At the PET-MAD-S 1.6 (machine-learned potential) level, Cd₂GaNaS₃Se [Cm, #8] shows a cell volume V (16 atoms) of 399.7 Å³ and a volume per atom of 24.98 Å³. At the r2SCAN level, LiMn₃Pt₂Sn₃ [Imm2, #44] shows a unit cell volume of 355.7 Å³ and a number of atoms in the cell of 18. According to r2SCAN, PbSnAsS [P4/nmm] has a cell volume V of 209.7 Å³ and a number of formula units Z of 2. According to MACE-MPA-0 (machine-learned potential), CsO₃Sb [Pm3̄m, #221] has a cell volume (Z = 1) of 73.51 Å³. At the PBEsol level, Al₄InN₅ [R3̄m, #166] shows a unit cell volume (hexagonal axes) of 273.9 Å³ and a number of atoms in the cell of 30. At the r2SCAN level, Au₂C₂W₃ [P6₃/mmc, #194] shows a cell volume V (14 atoms) of 184.7 Å³ and a volume per atom of 13.19 Å³. At the Hartree-Fock level, B₇Bi₃P₂Sb₂ [R3m, #160] shows a cell volume (hexagonal axes) of 737.5 Å³ and a number of formula units Z of 3. According to r2SCAN, LuTe₂Tl [P6₃/mmc, #194] has a unit cell volume of 270.7 Å³, a number of atoms in the cell of 8 and a volume per atom of 33.83 Å³. According to r2SCAN+rVV10, K₂P₂S₇Y [C2, #5] has a conventional cell volume of 1236 Å³, a number of atoms in the cell of 48 and a volume per atom of 25.74 Å³. According to r2SCAN, Mg2Zr2Pd3 [R3m] has a unit-cell volume (hexagonal axes) of 398.4 Å³, a number of atoms in the cell of 21 and a volume per atom of 18.97 Å³. At the MACE-MPA-0 (machine-learned potential) level, Ir₅Pt₃ [I4̄m2, #119] shows a unit-cell volume of 235.5 Å³ and a number of atoms in the cell of 16. According to GFN1-xTB (tight binding), As₂In₄PSb [P4̄2m, #111] has a cell volume of 233.3 Å³ and a number of atoms in the cell of 8.